DFT results

crystal  space group  theory  result
ReMoS3Te  Pm  r2SCAN+D3(BJ)  unit-cell volume (Z = 1) 117.7 Å³
NbZrHf2O8  Pmm2  SCAN  unit-cell volume 130.6 Å³; number of formula units Z 1
HfSc  P-6m2  r2SCAN  unit-cell volume 46.28 Å³; number of formula units Z 1
LuTlCsF5  P-1  PBE  unit-cell volume 328.0 Å³; number of formula units Z 2; volume per atom 20.50 Å³
TaSi3C4  R3m  OFR2  unit-cell volume (hexagonal axes) 272.8 Å³; number of atoms in the cell 24
LaCd4Ba  F-43m  PBEsol  unit-cell volume 634.2 Å³; number of formula units Z 4
Th2S2SeH2  R-3m  PET-OMat-S+D3(BJ) (machine-learned potential)  unit-cell volume (hexagonal axes) 416.9 Å³; number of atoms in the cell 21
TiCoGa  P-62m  r2SCAN  unit-cell volume (9 atoms) 121.0 Å³
AgCo  R-3m  PBE  unit-cell volume (hexagonal axes) 87.32 Å³; number of atoms in the cell 6
Ba3NaSbO6  R-3c  r2SCAN  unit-cell volume (hexagonal axes) 1095 Å³; number of formula units Z 6
TiHfOS  R3m  MACE-MPA-0 (machine-learned potential)  unit-cell volume (hexagonal axes, 12 atoms) 160.2 Å³; volume per atom 13.35 Å³
Ni2Pd3  C2/c  r2SCAN  unit-cell volume (Z = 4) 269.2 Å³
Sb2Te3  Pnma  PBE+D3(BJ)  unit-cell volume (20 atoms) 631.1 Å³
Ga5RhU  P4/mmm  HSE06  unit-cell volume (Z = 1) 122.9 Å³; volume per atom 17.56 Å³
MoWS2Te2  Cm  PET-OMAD-S+D3(BJ) (machine-learned potential)  unit-cell volume (12 atoms) 241.1 Å³
Ge3Si  P3m1  PBE  unit-cell volume 184.5 Å³; number of formula units Z 2